Calculated properties

Crystal; Symmetry; Theory; Remark; Result; experiment
tantalum oxide phosphate; Pnma, orthorhombic; r²SCAN; has imaginary modes; "electronic dielectric constant 3.41; n 1.85; optical birefringence 0.083; reflectivity below the band gap 0.089; electronic contribution to the polarizability 10.9 Å³ per formula unit; largest ω_LO among the polar modes 1251 1/cm"; -
Na5VO5; Pbcm; HSE06; -; "electronic dielectric constant 2.71; n 1.65; optical birefringence 0.016; reflectivity below the band gap 0.060; electronic contribution to the polarizability 13.0 Å³ per formula unit"; -
VScSr₂O₆; Fm-3m, cubic; HSE06; -; "electronic dielectric constant 5.06; n 2.25; optical birefringence 0.000; reflectivity below the band gap 0.148; electronic contribution to the polarizability 16.8 Å³ per formula unit"; -
C₅H₈LiNO₄; P1, triclinic; HSE06; -; "electronic dielectric constant 2.48; n 1.57; optical birefringence 0.087; reflectivity below the band gap 0.050; electronic contribution to the polarizability 12.0 Å³ per formula unit"; -
CsCu2Cl3; Cmcm; HSE06; -; "electronic dielectric constant 3.12; n 1.77; optical birefringence 0.090; reflectivity below the band gap 0.077; electronic contribution to the polarizability 14.6 Å³ per formula unit"; -
AgPSe3F6; C2/m; r2SCAN and r2SCAN+rVV10; -; "electronic dielectric constant 3.55; ε_ionic 3.73; n 1.88; optical birefringence 0.220; reflectivity below the band gap 0.094; electronic contribution to the polarizability 19.5 Å³ per formula unit"; -
AlCdSbTe; R3m, rhombohedral; r2SCAN and r2SCAN+rVV10; -; "electronic dielectric constant 8.96; ε_ionic 2.24; n 2.99; optical birefringence 0.060; reflectivity below the band gap 0.249; electronic contribution to the polarizability 21.9 Å³ per formula unit"; -
ZnLi₆O₄; P4₂/nmc, tetragonal; r²SCAN; -; "electronic dielectric constant 2.97; ε_ionic 5.32; n 1.72; optical birefringence 0.038; reflectivity below the band gap 0.071; electronic contribution to the polarizability 9.21 Å³ per formula unit"; -
silicon ditelluride; Ibam, orthorhombic; r2SCAN and r2SCAN+rVV10; -; "electronic dielectric constant 7.57; ε_ionic 1.32; n 2.75; optical birefringence 0.690; reflectivity below the band gap 0.218; electronic contribution to the polarizability 17.0 Å³ per formula unit"; -
CuErBaSe₃; Cmcm, orthorhombic; r2SCAN and r2SCAN+rVV10; -; "electronic dielectric constant 6.79; ε_ionic 7.54; n 2.61; optical birefringence 0.159; reflectivity below the band gap 0.198; electronic contribution to the polarizability 23.6 Å³ per formula unit"; -
GaAuSe₂; P4₂/m, tetragonal; r2SCAN and r2SCAN+rVV10; -; "electronic dielectric constant 5.54; ε_ionic 1.30; n 2.35; optical birefringence 0.177; reflectivity below the band gap 0.163; electronic contribution to the polarizability 16.4 Å³ per formula unit"; -
Na3ZrV2S6; C2/m; r2SCAN shifted to the HSE06 gap; -; electronic dielectric constant 7.87; -
rutile titanium(IV) oxide; P4₂/mnm, tetragonal; r²SCAN; -; "electronic dielectric constant 6.99; lowest zone-center optical phonon frequency 75 1/cm; maximum zone-center phonon frequency with LO-TO splitting 812 1/cm; average frequency ω_avg of the polar lattice vibrations 85 1/cm"; electronic permittivity = 7.37 (rutile, weighted mean over directions)
FeTlSe₂; C2/m, monoclinic; r2SCAN+rVV10 and HSE06; -; "electronic dielectric constant 8.47; ε_ionic 12.7; n 2.91; optical birefringence 0.335; reflectivity below the band gap 0.239; electronic contribution to the polarizability 17.7 Å³ per formula unit"; -
ZrCrAgS₄; Imma, orthorhombic; r2SCAN and PBEsol+U; -; "electronic dielectric constant 11.5; ε_ionic 17.8; n 3.39; optical birefringence 0.084; reflectivity below the band gap 0.296; electronic contribution to the polarizability 26.7 Å³ per formula unit"; -
Al₂Rb₂Si₃O₁₀; Fdd2, orthorhombic; r²SCAN; -; "electronic dielectric constant 2.31; ε_ionic 5.64; n 1.52; optical birefringence 0.016; reflectivity below the band gap 0.043; electronic contribution to the polarizability 19.0 Å³ per formula unit"; -
GdNbO4; C2/c; HSE06; -; "electronic dielectric constant 4.30; n 2.07; optical birefringence 0.103; reflectivity below the band gap 0.122; electronic contribution to the polarizability 9.53 Å³ per formula unit"; -
CoNd₂BaO₅; Immm, orthorhombic; r2SCAN+U and HSE06; has imaginary modes; "electronic dielectric constant 4.22; n 2.05; optical birefringence 0.029; reflectivity below the band gap 0.119; electronic contribution to the polarizability 16.7 Å³ per formula unit; largest ω_LO among the polar modes 752 1/cm"; -
W₂MgO₇; P2₁/m, monoclinic; r2SCANh; -; "electronic dielectric constant 3.45; lowest zone-center optical phonon frequency 50 1/cm; maximum zone-center phonon frequency with LO-TO splitting 1078 1/cm"; -
lithium calcium germanate; I-42m, tetragonal; HSE06; -; "electronic dielectric constant 3.00; lowest zone-center optical phonon frequency 171 1/cm; maximum zone-center phonon frequency with LO-TO splitting 830 1/cm"; -
copper divanadate; P-1, triclinic; r2SCAN and HSE06; -; "electronic dielectric constant 4.45; ε_ionic 5.71; n 2.11; optical birefringence 0.145; reflectivity below the band gap 0.127; electronic contribution to the polarizability 17.0 Å³ per formula unit"; Cu2V2O7 (β, C2/c): refractive index = 2.055 (at 589 nm)
CaSrTe₂; R-3m, rhombohedral; r2SCAN and r2SCAN+rVV10; -; "electronic dielectric constant 5.65; ε_ionic 5.04; n 2.38; optical birefringence 0.002; reflectivity below the band gap 0.166; electronic contribution to the polarizability 20.0 Å³ per formula unit"; -
monocalcium gallate; Pna2₁, orthorhombic; r²SCAN; -; "electronic dielectric constant 3.29; ε_ionic 8.27; n 1.81; optical birefringence 0.043; reflectivity below the band gap 0.084; electronic contribution to the polarizability 9.42 Å³ per formula unit"; CaGa2O4 (phase not stated): refractive index = 1.778 (at 589 nm, greatest principal value)
VCs₂F₆; Immm, orthorhombic; r2SCAN+U and HSE06; -; "electronic dielectric constant 2.13; ε_ionic 3.41; n 1.46; optical birefringence 0.005; reflectivity below the band gap 0.035; electronic contribution to the polarizability 11.9 Å³ per formula unit"; -
MoW₂Se₂S₄; P3m1, trigonal; HSE06; -; "electronic dielectric constant 10.6; n 3.25; optical birefringence 1.448; reflectivity below the band gap 0.280; electronic contribution to the polarizability 31.9 Å³ per formula unit"; -
triclinic samarium orthoborate; -; HSE06; -; "electronic dielectric constant 3.29; n 1.81; optical birefringence 0.121; reflectivity below the band gap 0.084; electronic contribution to the polarizability 6.08 Å³ per formula unit"; -
BiRhF6; R-3; HSE06; -; "electronic dielectric constant 3.03; n 1.74; optical birefringence 0.062; reflectivity below the band gap 0.073; electronic contribution to the polarizability 11.3 Å³ per formula unit"; -
HgKF₃; Pm-3m, cubic; HSE06; -; "electronic dielectric constant 2.42; n 1.56; optical birefringence 0.000; reflectivity below the band gap 0.047; electronic contribution to the polarizability 7.07 Å³ per formula unit"; -
CdCu₂SiSe₂S₂; C2, monoclinic; HSE06; -; "electronic dielectric constant 6.62; n 2.57; optical birefringence 0.038; reflectivity below the band gap 0.194; electronic contribution to the polarizability 25.7 Å³ per formula unit"; -
BiMnGeO5; C2/c; HSE06; -; "electronic dielectric constant 4.79; n 2.19; optical birefringence 0.096; reflectivity below the band gap 0.139; electronic contribution to the polarizability 13.4 Å³ per formula unit"; -
AgBa₄F₁₀; R-3m, rhombohedral; PBEsol+U; -; "electronic dielectric constant 3.09; ε_ionic 10.2; n 1.76; optical birefringence 0.172; reflectivity below the band gap 0.075; electronic contribution to the polarizability 26.5 Å³ per formula unit"; -
sellaite (magnesium difluoride); -; PBE0; -; electronic dielectric constant 1.91; electronic permittivity = 1.91 (rutile)